Simulation summary

r2SCAN gives Cu₂CdSiS₂Se₂ in Fmm2 a unit cell volume of 661.6 Å³, a number of formula units Z of 4 and a volume per atom of 20.67 Å³. r2SCAN+D4 predicts that MnI2 in P-3m1 has a unit cell volume of 102.0 Å³ and a number of formula units Z of 1. MACE-MPA-0 (machine-learned potential) gives Ti₆Se₅O in P-62m a unit cell volume of 194.5 Å³ and a number of formula units Z of 1. r2SCAN gives Y₂HfTaZn₁₂ in P-6m2 a unit cell volume (Z = 1) of 263.2 Å³. PET-OMat-S+D3(BJ) (machine-learned potential) predicts that Al₂PAs in Cm has a unit cell volume of 343.2 Å³ and a number of formula units Z of 4. PBE predicts that Pt₄SiGe₃ in R3 has a unit cell volume (hexagonal axes) of 391.9 Å³, a number of formula units Z of 3 and a volume per atom of 16.33 Å³. SevenNet-0 (machine-learned potential) predicts that AgTeF₆ in Fm-3m has a unit cell volume (32 atoms) of 684.9 Å³. PBEsol predicts that ScLiGa₂ in R-3m has a unit cell volume (hexagonal axes, 12 atoms) of 205.1 Å³. PET-OMAD-S+D3(BJ) (machine-learned potential) predicts that Ag₂Zn₂AlGaTe₆ in P1 has a unit cell volume of 339.6 Å³, a number of formula units Z of 1 and a volume per atom of 28.30 Å³. r2SCAN predicts that Pt₇ThO₁₆ in P-1 has a unit cell volume (24 atoms) of 275.0 Å³ and a volume per atom of 11.46 Å³. PBEsol gives In8O8Te3S in P4/mmm a unit cell volume of 337.9 Å³ and a number of formula units Z of 1. r2SCAN+rVV10 predicts that TlAlTe₂ in I-42d has a unit cell volume of 538.6 Å³ and a number of atoms in the cell of 16. r2SCAN gives LuY₂Pt in Pna2₁ a unit cell volume of 433.6 Å³ and a number of formula units Z of 4. PET-OMat-S (machine-learned potential) gives Cr₆BSnSi in P-6 a unit cell volume of 110.7 Å³ and a number of formula units Z of 1. HSE06 gives KTlZrF₈ in C2/c a unit cell volume of 583.0 Å³ and a number of atoms in the cell of 44. GFN1-xTB (tight binding) predicts that In6PAs4Sb in P3m1 has a unit cell volume of 345.3 Å³ and a number of atoms in the cell of 12. EAM (force field) gives NiAl₇ in C2/m a unit cell volume of 255.3 Å³, a number of formula units Z of 2 and a volume per atom of 15.95 Å³. r2SCAN predicts that Sr₂Ag₆In in Cmcm has a unit cell volume (Z = 4) of 813.2 Å³ and a volume per atom of 22.59 Å³. r2SCAN gives YPt₂Ni₃ in P6/mmm a unit cell volume (Z = 1) of 92.06 Å³ and a volume per atom of 15.34 Å³. LDA gives GeTiO₄ in P2₁ (remark: doubtful) a unit cell volume of 194.4 Å³ and a number of formula units Z of 2. r2SCAN predicts that NaAcO₂ in R-3m has a unit cell volume (hexagonal axes) of 210.5 Å³, a number of atoms in the cell of 12 and a volume per atom of 17.54 Å³. PBEsol gives BaPbZrNbO₆ in F-43m a unit cell volume of 553.2 Å³, a number of formula units Z of 4 and a volume per atom of 13.83 Å³. r2SCAN+rVV10 predicts that Sr₄Ti₃O₁₀ in I4/mmm has a unit cell volume of 425.3 Å³ and a number of formula units Z of 2. r2SCAN predicts that Na₃H₂ in Pm-3m has a unit cell volume (Z = 1) of 98.70 Å³ and a volume per atom of 19.74 Å³.